{"compound": "Ag2CuIn", "space_group": "#47", "method": "r2SCAN meta-GGA", "unit-cell volume (Z = 1) [Å³]": 67.54}
{"compound": "rock-salt RbCl", "method": "r2SCAN+D3", "unit-cell volume (8 atoms) [Å³]": 282.6, "volume per atom [Å³]": 35.32}
{"compound": "In2AsSb", "space_group": "#156", "method": "DFT (PBEsol)", "unit-cell volume [Å³]": 125.5, "number of formula units Z": 1, "volume per atom [Å³]": 31.38}
{"compound": "spinel Zn2SnO4", "method": "OFR2", "unit-cell volume (Z = 8) [Å³]": 646.8}
{"compound": "LaMoN3", "space_group": "#99", "method": "PET-OMat-S (machine-learned potential)", "unit-cell volume [Å³]": 69.68, "number of atoms in the cell": 5}
{"compound": "ordered Ga0.875Al0.125P", "space_group": "#156", "method": "r2SCAN meta-GGA", "unit-cell volume (16 atoms) [Å³]": 329.1, "volume per atom [Å³]": 20.57}
{"compound": "Bi12SiO20", "space_group": "#197", "method": "r2SCAN+rVV10", "unit-cell volume (Z = 2) [Å³]": 1021, "volume per atom [Å³]": 15.47}
{"compound": "VSi(BO3)2", "space_group": "#148", "method": "r2SCAN+U", "unit-cell volume (hexagonal axes, Z = 3) [Å³]": 253.5, "volume per atom [Å³]": 8.450}
{"compound": "MgTe", "space_group": "#216", "method": "CHGNet 0.3.0+D3(BJ) (machine-learned potential)", "unit-cell volume (8 atoms) [Å³]": 263.1}
{"compound": "ZrTaSi2", "space_group": "#26", "method": "PET-OMat-S (machine-learned potential)", "unit-cell volume [Å³]": 263.7, "number of atoms in the cell": 16}
{"compound": "Mg2CdHgTe3Se", "space_group": "#1", "method": "PET-OMAD-S (machine-learned potential)", "unit-cell volume (8 atoms) [Å³]": 256.9}
{"compound": "RhF3", "space_group": "#167", "method": "r2SCAN meta-GGA", "unit-cell volume (hexagonal axes, Z = 6) [Å³]": 280.9}
{"compound": "Cd3GaN", "space_group": "#221", "method": "WC", "unit-cell volume [Å³]": 93.92, "number of atoms in the cell": 5}
{"compound": "Rb2PdHg2Cl8", "space_group": "C2/m", "method": "r2SCAN meta-GGA", "unit-cell volume (26 atoms) [Å³]": 738.3}
{"compound": "GeNb2GaSb2", "space_group": "P-4m2", "method": "HSE06 hybrid DFT", "unit-cell volume [Å³]": 113.0, "number of formula units Z": 1}
{"compound": "K2NaYF6", "space_group": "#225", "method": "PET-MAD-S 1.6+D3(BJ) (machine-learned potential)", "unit-cell volume [Å³]": 652.0, "number of atoms in the cell": 40}